{"compound": "LiUBr6", "space_group": "No. 5", "method": "r2SCAN+rVV10", "energy above the convex hull [meV/atom]": 16, "energy of cohesion [eV atom⁻¹]": 3.57, "D_calc [g/cm3]": 4.85, "formation energy E_f calculated with spin–orbit coupling (SOC) [eV atom⁻¹]": -1.519}
{"compound": "BaAgSb", "space_group": "No. 187", "method": "r2SCAN+rVV10", "C11 [GPa]": 105, "C12 [GPa]": 35.3, "C13 [GPa]": 22.9, "C33 [GPa]": 60.3, "C44 [GPa]": 25.1}